r²SCAN predicts that orthorhombic As1 Co1 V1 (#62) has a hull distance of 0.0 meV atom⁻¹, a cohesive energy E_c of 4.53 eV per atom and a mass per unit volume of 7.95 g/cm^3.

r2SCAN+rVV10 gives rhombohedral Br6 K1 Pu1 (#148) a hull distance of 89 meV atom⁻¹, a cohesive energy E_c of 3.12 eV per atom, a mass per unit volume of 4.44 g/cm^3 and a formation energy with SOC of -1.459 eV per atom.

r2SCAN+rVV10 predicts that monoclinic Ba1 Na2 Te4 Th1 (#10) has a hull distance of 45 meV atom⁻¹, a cohesive energy E_c of 4.11 eV per atom, a mass per unit volume of 5.40 g/cm^3 and a formation energy with SOC of -1.494 eV per atom.

r2SCAN+U gives monoclinic Ac1 O8 Sr3 V2 (#5) a hull distance of 0.0 meV atom⁻¹, a mass per unit volume of 6.26 g/cm^3 and a formation energy with SOC of -3.121 eV per atom.

r²SCAN gives tetragonal Cu2 O5 Sc2 Se2 Sr3 (#139) a hull distance of 9 meV atom⁻¹, a cohesive energy E_c of 5.52 eV per atom and a mass per unit volume of 5.31 g/cm^3.

r2SCAN+rVV10 gives monoclinic Cd2 Pb1 Rb2 Te4 (#12) a hull distance of 0.0 meV atom⁻¹, a cohesive energy E_c of 2.75 eV per atom, a mass per unit volume of 5.66 g/cm^3 and a formation energy with SOC of -0.784 eV per atom.

In the lab, S3 Si1 Tl2 (P-1) shows a density of 5.62 g/cm³ (triclinic, calculated from lattice parameters, X-ray). r2SCAN+rVV10 gives triclinic S3 Si1 Tl2 (#2) a hull distance of 0.0 meV atom⁻¹, a cohesive energy E_c of 3.82 eV per atom, a mass per unit volume of 5.71 g/cm^3 and a formation energy with SOC of -0.641 eV per atom.

r²SCAN gives BaSi2O2N2 (Cmc21) a hull distance of 0.0 meV atom⁻¹, a cohesive energy E_c of 6.09 eV per atom and a mass per unit volume of 4.53 g/cm^3.

r²SCAN predicts that orthorhombic Ca1 O3 Re1 (#44) has a hull distance of 84 meV atom⁻¹, a cohesive energy E_c of 5.90 eV per atom, a mass per unit volume of 5.79 g/cm^3 and a formation energy with SOC of -2.260 eV per atom.

r2SCAN+rVV10 predicts that C8H5FO4 (P21/m) has a hull distance of 186 meV atom⁻¹, a cohesive energy E_c of 5.36 eV per atom and a mass per unit volume of 1.72 g/cm^3.

r2SCAN+rVV10 gives RePO3Cl6 (P21/c) a hull distance of 24 meV atom⁻¹, a cohesive energy E_c of 3.77 eV per atom, a mass per unit volume of 3.21 g/cm^3 and a formation energy with SOC of -1.225 eV per atom.

r²SCAN predicts that tetragonal Am1 O4 Rb2 (#139) (remark: One compound that might be among its lowest competing phases, Rb8Am9O31 (structure by analogy, space group Pbcn, with 192 atoms in its primitive cell), went uncalculated, so the energy above the hull may be too low) has a hull distance of 0.0 meV atom⁻¹.

As measured, Cu1 Nb2 O6 (phase not stated) has a density of 5.6 g/cm³. r2SCAN+U predicts that triclinic Cu1 Nb2 O6 (#2) has a hull distance of 31 meV atom⁻¹ and a mass per unit volume of 5.13 g/cm^3.

r²SCAN gives orthorhombic Ce1 Pm1 S3 (#62) (remark: 4f levels left out) a hull distance of 0.0 meV atom⁻¹, a mass per unit volume of 5.30 g/cm^3 and a net magnetisation (Pm-4f moments not included) of 0.00 μB per formula unit.

r²SCAN gives Zr2Ni2GaSb (I-42d) a hull distance of 0.0 meV atom⁻¹, a cohesive energy E_c of 5.14 eV per atom, a mass per unit volume of 7.55 g/cm^3 and a formation energy with SOC of -0.791 eV per atom.

r2SCAN+rVV10 predicts that CdFeCl14 (P1) has a hull distance of 96 meV atom⁻¹, a cohesive energy E_c of 2.12 eV per atom and a mass per unit volume of 2.44 g/cm^3.

r²SCAN gives monoclinic Cs1 F6 La1 Rb2 (#12) a hull distance of 61 meV atom⁻¹, a cohesive energy E_c of 4.63 eV per atom and a mass per unit volume of 3.81 g/cm^3.

r2SCAN+rVV10 gives monoclinic Hg1 I3 Li1 Sn1 (#11) a hull distance of 82 meV atom⁻¹, a cohesive energy E_c of 2.33 eV per atom, a mass per unit volume of 5.21 g/cm^3 and a formation energy with SOC of -0.606 eV per atom.

r²SCAN gives InRuO4 (P21/c) a hull distance of 5 meV atom⁻¹, a cohesive energy E_c of 4.71 eV per atom and a mass per unit volume of 6.61 g/cm^3.

r²SCAN predicts that monoclinic Ba1 Cd1 O12 P4 (#14) has a hull distance of 0.0 meV atom⁻¹, a cohesive energy E_c of 5.28 eV per atom and a mass per unit volume of 3.73 g/cm^3.

r²SCAN gives KY2AgS4 (Cmcm) a hull distance of 26 meV atom⁻¹, a cohesive energy E_c of 4.82 eV per atom and a mass per unit volume of 3.92 g/cm^3.

Experiment gives Li2MnSnS4 (Pc) a density of 2.981 g/cm³ (β, monoclinic, calculated from X-ray cell). r²SCAN predicts that Li2MnSnS4 (Pc) has a hull distance of 0.0 meV atom⁻¹, a cohesive energy E_c of 3.77 eV per atom, a mass per unit volume of 2.96 g/cm^3 and a formation energy with SOC of -1.082 eV per atom.

r2SCAN+U gives triclinic Cr2 Cu1 Fe1 O7 (#1) a hull distance of 91 meV atom⁻¹ and a mass per unit volume of 4.31 g/cm^3.

r2SCAN+rVV10 gives triclinic C22H24S2 (#2) a hull distance of 94 meV atom⁻¹, a cohesive energy E_c of 4.90 eV per atom and a mass per unit volume of 1.35 g/cm^3.